Cu12AuO4(PO4)3 [Cm] / r2SCAN / D_calc 5.67 g cm⁻³ / formation energy with respect to competing phases 178 meV atom⁻¹ / cohesive energy of the solid 4.34 eV atom⁻¹
monoclinic Sn5(BF4)F9 [P21/c] / r2SCAN+rVV10 / D_calc 4.63 g cm⁻³ / formation energy with respect to competing phases 0 meV atom⁻¹ / cohesive energy of the solid 4.45 eV atom⁻¹
a-Si9As35Te43.7S12.3 (at.%) / a learned potential / mass density ρ_m 4.585 g cm⁻³ / number density 31.223 atoms/nm³ / mean number of nearest neighbours per atom 2.608
tetragonal Ga3Al2Sb5 [I-4m2] / r2SCAN / D_calc 4.975 g cm⁻³ / mean nearest-neighbour distance 2.662 angstrom / a 4.355 angstrom / lattice parameter c 30.69 angstrom / mean distance d_avg of the 4 nearest atoms from the Sb site 2.664 angstrom